Calculated properties

crystal; space group; functional; mean net atomic charge of In from Bader analysis [e]; mean net atomic charge of Sb from Bader analysis [e]; mean net atomic charge of Te from Bader analysis [e]
InSb4Te7; P-3m1; r2SCAN+rVV10; 0.69; 0.59; -0.43